Calculated properties

According to evGW0@PBEsol, triclinic C<sub>9</sub>H<sub>7</sub>N<sub>5</sub> [P-1] (at 3 GPa) has a calculated energy band gap of 5.95 eV.
At the DFT-r2SCAN level, tetragonal Mo<sub>5</sub>W<sub>2</sub>Zr [I4/mmm] shows a ρ of 11.97 g/cm^3, an average nearest-neighbour interatomic distance of 2.748 Å, a lattice parameter a of 4.507 Å, a cell length c of 12.82 Å and a mean distance d<sub>avg</sub> of the 8 nearest atoms from the Zr site of 2.789 Å.
At the DFT-r2SCAN level, monoclinic AuBa<sub>8</sub>Pt<sub>4</sub> [Cm] shows a DOS at E<sub>F</sub> with SOC of 0.48 per eV per atom.
According to DFT-r2SCAN, monoclinic Cu<sub>3</sub>SSe<sub>2</sub>TaTe [Cm] has a m<sub>e</sub>* (DOS) of 2.3 mₑ, an effective conduction band density of states (300 K) of 8.8e+19 cm⁻³, a ΔE to next CB of 0.42 eV, a hole effective mass of 0.72 mₑ, a valence band DOS mass of 0.81 mₑ and an effective density of states in the valence band at 300 K of 1.8e+19 cm⁻³.
According to DFT-r2SCAN, orthorhombic As<sub>3</sub>Cs<sub>4</sub>Mg<sub>2</sub>PZn<sub>2</sub> [Fmm2] (remark: without LO-TO splitting) has a maximum zone-center phonon frequency (no LO-TO splitting) of 299 cm⁻¹.
According to the study of a defect (r²SCAN, against HSE06's band edges, with one trapped carrier's self-interaction removed), an aluminum substitutional on silicon in olivine magnesium orthosilicate has an energy of formation of the defect with the Fermi energy at the gap centre, in the growth limit that favours it of 0.37 eV.
According to r²SCAN+U, orthorhombic Mo<sub>2</sub>O<sub>8</sub>P [P2<sub>1</sub>2<sub>1</sub>2<sub>1</sub>] has a μ<sub>0M</sub> of 0.077 T and a P(E<sub>F</sub>) of 100 %.
At the DFT-r2SCAN level, tetragonal Ag<sub>2</sub>AsNaSe<sub>4</sub> [I-4] shows an atomic volume of 27.4 Å³ per atom.
At the GW (G0W0@HSE06) level, rhombohedral titanium nitride bromide [R-3m] shows a calculated energy band gap of 1.75 eV.
According to r²SCAN+U, monoclinic NbNiO<sub>5</sub>Y [Pc] has a ρ of 5.58 g/cm^3.
At the r²SCAN + spin-orbit coupling level, tetragonal As<sub>5</sub>Co<sub>5</sub>Ta<sub>4</sub> [I-4] (remark: The undoped crystal's own electrons and holes change the coefficient by 10 μV/K or more up to 10¹⁹ per cm³ at 900 K, and the second set's often at heavier doping and lower temperature too. Those values, of which some even have their sign reversed, hang on the gap, and on giving electrons and holes the same relaxation time. r2SCAN usually makes a gap too narrow. HSE06 gives these bands a gap of 1.81 eV; The holes are so heavy that they may hop rather than move in bands, which the calculation assumes) shows a relaxation-time-normalized electrical conductivity of the undoped crystal parallel to the a axis at 900 K of 0.0072 ×10¹⁸ per Ω m s and an intrinsic σ/τ along c at 900 K of 0.011 ×10¹⁸ per Ω m s.
According to DFT-r2SCAN, orthorhombic GeSn (011) [Pnnm] has a surface energy γ of 0.85 J/m².
According to SCAN, YHfAg4 [Cmmm] has an electronic density of states near the Fermi level (within about 0.2 eV) of 0.253 states/eV per atom.
According to DFT-HSE06, monoclinic O<sub>4</sub>VZr [Pc] (remark: without LO-TO splitting) has a maximum zone-center phonon frequency (no LO-TO splitting) of 783 cm⁻¹.
At the r²SCAN+rVV10 level, trigonal Cl<sub>9</sub>Mg<sub>2</sub>SnTl<sub>3</sub> [P-3m1] shows an energy above the convex hull of 54 meV atom⁻¹, an atomization energy per atom of 3.32 eV/atom, a ρ of 4.52 g/cm^3 and a formation energy with SOC of -1.550 eV/atom.
According to DFT-r2SCAN, trigonal barium tetragermanate [P321] (remark: signs depend on the cell's orientation) has a piezoelectric coefficient d<sub>11</sub> of -1.3 pC/N and a piezoelectric coefficient d<sub>14</sub> of 0.8 pC/N.
According to HSE06 + spin-orbit coupling, AgZn2GaO4 [I-42m] has an intrinsic thermopower at 900 K of -778 μV K⁻¹.
According to r²SCAN+rVV10, monolayer MoTe2 on Pb(110) has a rigid work of separation of 0.447 J/m², an interfacial spacing of 3.203 Å, a contact work function of 3.772 eV and a vacuum-level shift ΔE<sub>vac</sub> upon sheet adsorption of 0.335 eV.
At the DFT-r2SCAN level, Ta4FeNi [I422] shows an unscreened plasma frequency of 3.24 eV, a r.m.s. Fermi speed of 2.77 ×10⁵ m/s, a product of electrical resistivity ρ and carrier mean free path λ of 13.9 ×10⁻¹⁶ Ω m², a minimum plasma frequency of 3.19 eV, a largest principal plasma frequency of 3.36 eV and a ρ<sub>0λ</sub> along the best axis of 12.4 ×10⁻¹⁶ Ω m².
According to r²SCAN+rVV10 with HSE06 band edges, a trigonal Ag<sub>2</sub>F(10-10) contact to rhombohedral InGaZnO<sub>4</sub>(11-20) (remark: this method failed a lab check: a barrier's change between two metals on one substrate) has a Φ<sub>Bn</sub> of 0.52 eV and a Φ<sub>Bp</sub> of 2.46 eV.
At the DFT-PBEsol level, hexagonal GeSiY [P6<sub>3</sub>/mmc] (remark: doubtful) shows an electronic density of states near the Fermi level (within about 0.2 eV) of 0.499 states/eV per atom.
According to DFT-r2SCAN, orthorhombic Cs<sub>2</sub>F<sub>5</sub>RbSr [Immm] has an effective mass of electrons of 0.53 mₑ.
At the r²SCAN+rVV10 shifted to the HSE06 gap level, (NH4)2MoS4 [Pnma] shows a calculated absorption threshold measured from the band-gap energy of 0.20 eV, a direct-transition absorption onset at α = 10 × 10⁴ cm⁻¹ of 2.69 eV, a direct-transition absorption coefficient α(589 nm) of 0.00 per μm and an ideal PCE at 0.5 μm absorber thickness (direct transitions only) of 12.3 %.
At the r²SCAN+U level, trigonal K<sub>3</sub>O<sub>8</sub>V<sub>3</sub> [P-3m1] shows a modulus of elasticity in shear of 36.1 GPa, a Young modulus of 90.3 GPa, a ν of 0.25, a ρ of 3.25 g/cm^3, an incompressibility K of 58.3 GPa and an A^U of 1.4.
According to DFT-r2SCAN, orthorhombic AlCu<sub>14</sub>Zn [Amm2] has a (ρλ)_max (worst transport axis) of 9.04 ×10⁻¹⁶ Ω m².
According to r²SCAN+rVV10, monoclinic Pd<sub>5</sub>Te<sub>3</sub> [P2] has a calculated energy band gap of 0.00 eV.
According to r²SCAN+rVV10, C12H12N2O2 [C2/c] has an effective mass of electrons of 12.00 mₑ.
At the DFT-r2SCAN level, tetragonal GePt<sub>4</sub>Si<sub>3</sub>Sr<sub>2</sub> [P-4m2] shows a partial DOS of Sr 4d states at E<sub>F</sub> per eV and Sr atom of 0.39, a partial DOS of Pt 5d states at E<sub>F</sub> per eV and Pt atom of 0.29, a partial DOS of Ge 4s states at E<sub>F</sub> per eV and Ge atom of 0.032, a partial DOS of Ge 4p states at E<sub>F</sub> per eV and Ge atom of 0.33 and a partial DOS of Si 3p states at E<sub>F</sub> per eV and Si atom of 0.42.
According to DFT-r2SCAN, the (01-14) surface of Sc3OsCu2 [P-3m1] has a work function φ of 3.68 eV.
According to r²SCAN+rVV10, orthorhombic SrBi<sub>2</sub>Ta<sub>2</sub>O<sub>9</sub>(100) grown on tetragonal Si<sub>3</sub>Ge(110) [diamond structure (100)] has a shortest film–substrate distance of 1.64 Å and an interface dipole (ID) of 0.61 eV.
At the DFT-r2SCAN level, tetragonal Cu<sub>9</sub>Ga<sub>2</sub>La [I4<sub>1</sub>/amd] shows a formation energy of -0.17 eV/atom.
At the DFT-r2SCAN level, tetragonal HfMo<sub>5</sub>Nb<sub>4</sub> [P4/mmm] shows an unscreened plasma frequency of 6.85 eV, a r.m.s. Fermi speed of 6.13 ×10⁵ m/s, a product of electrical resistivity ρ and carrier mean free path λ of 7.17 ×10⁻¹⁶ Ω m², a minimum plasma frequency of 5.88 eV, a largest principal plasma frequency of 7.29 eV and a ρ<sub>0λ</sub> along the best axis of 6.33 ×10⁻¹⁶ Ω m².